1. monoclinic Sr-Ag-Sn compound Sr₄AgSn (No. 15): r2SCAN energy above the convex hull 85 meV per atom, cohesion energy 2.61 eV/atom, mass density 3.94 g/cm³, formation energy with SOC -0.390 eV/atom
2. Sr3PtO6 (R-3): r2SCAN root-mean-square displacement of Sr along one axis at 298 K 0.089 Å, root-mean-square displacement of Pt along one axis at 298 K 0.068 Å, root-mean-square displacement of O along one axis at 298 K 0.096 Å
3. I4/mmm Ca4As2O(001) on P21/c Ba3P14(010): r2SCAN+rVV10 with HSE06 band edges valence band step from the substrate to the film 0.59 eV, conduction band step from the substrate to the film 0.01 eV
4. C15H13ClO4 (P-1): r2SCAN+rVV10 shifted to the HSE06 gap refractive index at 589 nm in a direction 23° from the a axis 1.58, n(589 nm) at 13° from c 1.89, refractive index at 589 nm in a direction 45° from the b axis 2.14
5. tetragonal Hf-Zr-Ir-Zn compound HfZrIr₄Zn₂ (No. 123): r2SCAN electric field gradient asymmetry η at the hafnium nucleus 0.00, Vzz at the Zr nucleus 0.17 ×10²¹ V/m², electric field gradient asymmetry η at the zirconium nucleus 0.00
6. tetragonal C₅GeSi₄ (No. 82): PET-OMAD-S (machine-learned potential) enthalpy of formation -0.14 eV/atom
7. orthorhombic tungsten molybdenum vanadium selenide W₂MoVSe₈ (No. 25), Va_W× (site 1 of 2), 24-site supercell: HSE06 (remark: doubtful: a missing or small moment may come from starting with too little spin, or none) DOS within ~0.4 eV of EF 0.477 states/eV per atom
8. chalcopyrite CdGeP2 (I-42d), -3% biaxial strain in the (110) plane, other dimensions held: HISS minimum optical phonon frequency ω_min at the Γ point (imaginary modes negative) 66.45 cm⁻¹
9. tetragonal Sr-Mg-Ni-Sn compound Sr₂MgNi₄Sn₃ (No. 115): r2SCAN 450 nm reflectance 46 %, 550 nm reflectance 54 %, 633 nm reflectance 57 %, 650 nm reflectance 59 %
10. rhombohedral CuGePS (No. 160), v_Cu: HSE06 (0/-1) level relative to the valence band maximum 0.05 eV, (0/-1) level's depth below the conduction band minimum 0.59 eV
11. orthorhombic Mg₅SSe₄ (No. 71), S_Se, 4j position, fractional coordinates 0.5, 0, 0.1, at the defect's most favourable allowed chemical potentials: r2SCAN with HSE06 band edges E_form at the VBM (q = 0) 0.04 eV
12. Fe3Si (Fm-3m), +2.4% uniaxial strain along [001]: PET-OMat-S (machine-learned potential) strain energy 2.501 meV per atom, tension-positive uniaxial stress 3.044 GPa
13. 1T-Se₂Ti: r2SCAN+rVV10 Vzz at the Ti nucleus -2.25 ×10²¹ V/m², electric field gradient asymmetry η at the titanium nucleus 0.00, magnitude of the Ti quadrupole coupling constant 13.4 MHz, max. NQR freq. (Ti) 2.88 MHz, Vzz at the Se nucleus -3.56 ×10²¹ V/m², electric field gradient asymmetry η at the selenium nucleus 0.00
14. monoclinic Co₂PS₃ (No. 4): r2SCAN magnetization M 0.17 μB/atom
15. orthorhombic Zr-Co-Zn-Hg compound Zr₃Co₃Zn₂Hg (No. 40), Pm ordering, 67% unlike pairs: PBEsol volume per atom 15.6 Å^3/atom
16. tetragonal BCNiSc (No. 129): r2SCAN mass density 4.94 g/cm³, energy relative to competing phases -31 meV per atom, cohesion energy 6.26 eV/atom, density of states at the Fermi energy 0.17 per eV per atom